Simulation summary

* monoclinic PtYCa$_{2}$O$_{6}$ (space group P2$_{1}$/c, No. 14): hybrid DFT (HSE06) sizes of the largest moments within atomic spheres (Pt) 0.40 μB, sizes of the largest moments within atomic spheres (O) 0.11 μB
* orthorhombic V$_{3}$SrO$_{9}$ (space group C222$_{1}$, No. 20): hybrid DFT (HSE06) sizes of the largest moments within atomic spheres (O) 0.40 μB